Crystal, Space group, Functional, Remark, Magnetic moment per formula unit [μB]
hexagonal Li2BaGeO4, P63cm, r2SCAN, -, 0.00
monoclinic SrAlNbO5, C2/c, r2SCAN, -, 0.00
orthorhombic SmNiH4, Cmcm, r2SCAN, 4f moments left out, 0.00
NaTiSe2, R-3m, r2SCAN, the magnetic order is undecided, 0.00